{"compound": "TlLi₃Cl₆", "space_group": "R3, no. 146", "method": "r²SCAN", "theoretical minimum direct band gap with spin-orbit coupling [eV]": 2.79}
{"compound": "rocksalt titanium nitride", "space_group": "Fm-3m, no. 225", "system": "rhodium dissolved at low concentration", "method": "r²SCAN", "remark": "it replaces Ti; with a chemical potential of -2.86 eV for the replaced atom", "solution energy relative to the elemental solute [eV]": 3.02}
{"compound": "HfTi2Mo2N5", "space_group": "R3m", "method": "r2SCAN+SOC", "remark": "doubtful: it includes the strain energy of another functional's geometry", "formation energy per atom [eV per atom]": -1.2}
{"compound": "alpha-alumina", "space_group": "R-3c, no. 167", "system": "complex formed by zinc on the aluminum site and carbon on the aluminum site (Zn_Al–C_Al)", "method": "r²SCAN", "remark": "C_Al–Zn_Al(-3) has rearranged away from the named sites; the host may rearrange around C_Al–Zn_Al(-3)", "(3−/2−) thermodynamic transition level above the valence band edge [eV]": 5.11}
{"compound": "CuTb₃SiSe₇", "space_group": "P6₃, no. 173", "method": "r²SCAN", "remark": "4f levels left out", "energy above the ground-state hull [meV per atom]": 0.0, "density [g/cm3]": 6.70, "observed": "density 6.595 g/cm³ (hexagonal, calculated from X-ray cell)"}
{"compound": "orthorhombic perovskite scandium aluminate", "system": "T = 300 K", "method": "r²SCAN", "median MFP of heat-carrying phonons [nm]": 41, "median v_g (heat carriers) [km/s]": 5.0, "median τ_ph (heat carriers) [ps]": 7.1}
{"compound": "CrMo₃C₃", "space_group": "Amm2, no. 38", "method": "r²SCAN", "density [g/cm3]": 8.11, "formation energy ΔE_cp relative to the most competing phases [meV per atom]": 121, "cohesive energy (E_coh) [eV per atom]": 6.19, "total density of states (TDOS) at E_F [per eV per atom]": 0.30}
{"compound": "melilite-type ZnCa₂Ge₂O₇", "method": "r²SCAN", "2p-projected electron count per O site in the occupied bands": 5.2, "mean energy of the filled oxygen 2p states measured from the valence band edge [eV]": -2.14}
{"compound": "P63mc CdSe(10-10) on Fm-3m Na2Se(111)", "method": "r2SCAN+rVV10 with HSE06 band edges", "VBO (CdSe − Na₂Se) [eV]": 0.48, "CBO (CdSe − Na₂Se) [eV]": -1.01}
{"compound": "NaSnCl₃ (sodium tin trichloride)", "space_group": "Cm, no. 8", "method": "MACE-MPA-0 (machine-learned potential)", "isotropic shear modulus μ (Hill approximation) [GPa]": 5.00, "VRH Young's modulus [GPa]": 12.83, "VRH Poisson's ratio": 0.281, "longitudinal sound velocity v_l (polycrystalline) [km/s]": 2.501, "shear sound speed (polycrystalline) [km/s]": 1.379, "θ_D from elastic constants [K]": 145.2}
{"compound": "SrMnWO6", "space_group": "P21/m", "method": "r2SCAN+U", "remark": "the magnetic order is undecided", "largest atomic magnetic moment [Bohr magnetons]": 2.63, "J_s [T]": 0.26, "energy advantage of parallel spin alignment over the best alternative arrangement [meV per magnetic atom]": 0.0}
{"compound": "Pb₄SrS₅", "space_group": "Immm, no. 71", "method": "r2SCAN+rVV10", "average electron effective mass [mₑ]": 0.40}
{"compound": "junction between β-Ga1.25Al0.75O3 and β-Ga1.75Al0.25O3 grown on β-Ga1.75Al0.25O3(001)", "method": "a dielectric-dependent hybrid + spin-orbit coupling", "remark": "this method failed a lab check: barrier for holes", "VBO (β-Ga1.25Al0.75O3 − β-Ga1.75Al0.25O3) [eV]": -0.061}
{"compound": "Ge₉Te₄S₁₆", "space_group": "I-4, no. 82", "method": "r²SCAN", "density [g/cm3]": 3.61, "cohesive energy (E_coh) [eV per atom]": 3.43}
{"compound": "Ba₄TeSeS₂", "space_group": "P2/m, no. 10", "method": "r2SCAN+rVV10 and r2SCAN", "Fröhlich coupling constant α for holes": 2.54, "hole polaron binding energy [meV]": 65, "h⁺ polaron eff. mass [mₑ]": 1.1, "average ħω_LO [meV]": 25}
{"compound": "MnMgLa₂Sr₂O₈", "space_group": "Pmm2, no. 25", "method": "r2SCAN+U", "energy above the ground-state hull [meV per atom]": 0.0, "density [g/cm3]": 5.91}
{"compound": "Li2SnP2O7", "space_group": "P-1", "method": "r²SCAN", "electron density-of-states effective mass [mₑ]": 1.0, "effective conduction band density of states (300 K) [cm^-3]": 2.5e+19, "energy offset of the second conduction band from the first [eV]": 0.33, "hole mass [mₑ]": 9.6, "m_h* (DOS) [mₑ]": 13, "N_V (300 K) [cm^-3]": 1.1e+21}
{"compound": "WZn₂O₄", "space_group": "C2/c, no. 15", "method": "r²SCAN", "energy above the ground-state hull [meV per atom]": 92, "cohesive energy (E_coh) [eV per atom]": 4.94, "density [g/cm3]": 6.72, "formation energy with SOC [eV per atom]": -1.751}
{"compound": "thortveitite (Sc2Si2O7)", "space_group": "C2/m", "system": "Ru substituting for Si, 1 in 8", "method": "mBEEF", "remark": "doubtful", "theoretical widest band gap in the vicinity of the Fermi level [eV]": 1.830}
{"compound": "PaNaRbBr₆", "space_group": "P-31c, no. 163", "method": "r2SCAN+rVV10", "main component V_zz of the EFG tensor at Rb [×10²¹ V/m²]": 0.00, "main component V_zz of the EFG tensor at Na [×10²¹ V/m²]": 0.041, "sodium electric field gradient (EFG) asymmetry parameter": 0.00, "magnitude of the Na quadrupole coupling constant [MHz]": 0.102, "highest ν_NQR(Na) [MHz]": 0.051, "main component V_zz of the EFG tensor at Br [×10²¹ V/m²]": 7.48}
{"compound": "MnNaF₄", "space_group": "P2₁/c, no. 14", "method": "r2SCAN+U shifted to the HSE06 gap", "E_onset (direct absorption, α = 1/μm) [eV]": 3.94, "theoretical offset of the absorption onset above the band gap [eV]": 0.04, "E_onset (direct absorption, α = 10/μm) [eV]": 4.14, "linear absorption coefficient (direct transitions, 589 nm) [per μm]": 0.00, "ideal solar cell efficiency for a 0.5 μm thick absorber with direct absorption only [%]": 0.0}
{"compound": "NaHF₂ (sodium bifluoride)", "space_group": "I4/mcm, no. 140", "system": "holes", "method": "r2SCAN + spin-orbit coupling", "Seebeck coefficient (1e+18 cm⁻³ doping, 900 K) [μV/K]": 942, "Seebeck coefficient (1e+19 cm⁻³ doping, 900 K) [μV/K]": 744, "Seebeck coefficient (1e+20 cm⁻³ doping, 900 K) [μV/K]": 546, "Seebeck coefficient (1e+21 cm⁻³ doping, 900 K) [μV/K]": 347}
{"compound": "WSe₂ (0001)/SrGd₂O₄ (100) junction", "method": "r2SCAN+rVV10 with HSE06 band edges", "remark": "4f levels left out", "VBO (WSe₂ − SrGd₂O₄) [eV]": -0.03, "CBO (WSe₂ − SrGd₂O₄) [eV]": -3.71}
{"compound": "PbInTa₂Hf₄B₈", "space_group": "P3m1, no. 156", "method": "r²SCAN", "theoretical bandgap [eV]": 0.0}
{"compound": "CaB6", "space_group": "Pm-3m", "method": "rev-vdW-DF2", "isotropic shear modulus [GPa]": 84.4, "isotropic Young's modulus [GPa]": 214, "ν (polycrystalline)": 0.267, "elastic stiffness coefficient c11 [GPa]": 440, "elastic stiffness coefficient c12 [GPa]": 9.5, "elastic stiffness coefficient c13 [GPa]": 9.5, "observed": "Young's modulus 451 GPa (298 K)"}
{"compound": "CrN (100) covered by ThRh₃ (100)", "method": "r2SCAN+rVV10", "remark": "this method failed a lab check: work of separation", "work of interfacial separation [J m-2]": 3.53}
{"compound": "TmYAg2Te4", "space_group": "Cmm2", "method": "r2SCAN+rVV10", "remark": "4f levels left out", "energy above the ground-state hull [meV per atom]": 1, "density [g/cm3]": 7.09, "formation energy with SOC [eV per atom]": -1.054}
{"compound": "AlNiY₄", "space_group": "P2₁/m, no. 11", "method": "r²SCAN", "main component V_zz of the EFG tensor at Ni [×10²¹ V/m²]": 5.87, "nickel electric field gradient (EFG) asymmetry parameter": 0.72, "magnitude of the Ni quadrupole coupling constant [MHz]": 23.0, "highest ν_NQR(Ni) [MHz]": 12.4, "main component V_zz of the EFG tensor at Al [×10²¹ V/m²]": 0.98, "aluminum electric field gradient (EFG) asymmetry parameter": 0.74}
{"compound": "Pd3AuB", "space_group": "C2/m", "method": "r²SCAN", "L* (CIELAB colour)": 80, "CIELAB red-green coordinate a*": 1, "color parameter b*": 8, "chroma (C*_ab)": 8}
{"compound": "Ga₄Co₃Mn", "space_group": "P4/mmm, no. 123", "system": "+3% [001] uniaxial strain, lateral dimensions fixed", "method": "HISS", "DOS within ~0.2 eV of E_F [states/eV per atom]": 0.269, "spin polarization near the Fermi level [%]": -34.05, "largest local spin magnetic moment μ_spin [Bohr magnetons]": 4.337, "strain-induced change in total energy [meV per atom]": 3.621, "uniaxial stress (+ tensile, − compressive) [GPa]": -1.450}
{"compound": "In5Pb2Te2", "space_group": "P4/nmm", "method": "r2SCAN+rVV10", "density [g/cm3]": 7.64, "formation energy ΔE_cp relative to the most competing phases [meV per atom]": 31, "cohesive energy (E_coh) [eV per atom]": 2.89, "total density of states (TDOS) at E_F [per eV per atom]": 0.26}
{"compound": "CuPt₂", "space_group": "P-3m1, no. 164", "method": "r²SCAN", "shear modulus G [GPa]": 75, "Young's modulus of elasticity [GPa]": 204}